Simulation summary

Compound	Functional	Valence offset (film less substrate) [eV]	Conduction offset (film less substrate) [eV]
TlAgTe(001)/magnesium sulfide (100) heterostructure	r2SCAN+rVV10 with HSE06 band edges	1.70	-1.26
silver copper sulfide (010)/cubic cadmium sulfide (110) heterostructure	r2SCAN+rVV10 with HSE06 band edges	1.76	0.78
La₄O₄Se₃(100)/SrAgP(101̄0) heterostructure	r2SCAN+rVV10 with HSE06 band edges	-1.33	-0.05
Ca₃SnO(100)/barium orthostannate (001) heterostructure	r2SCAN+rVV10 with HSE06 band edges	5.09	0.91
magnesium stannide (111)/bismuth selenide (0001) heterostructure	r2SCAN+rVV10 with HSE06 band edges	1.44	1.26
Pbcm PbO(100) on Fm-3m Na2Se(111)	r2SCAN+rVV10 with HSE06 band edges	-0.66	-0.70
zinc-blende boron nitride (100)/Zr₃GeO₈(001) heterostructure	r2SCAN+rVV10 with HSE06 band edges	2.17	2.25
P63/m Ba4Ta2O9(10-10) on F-43m CdS(110)	r2SCAN+rVV10 with HSE06 band edges	0.20	3.69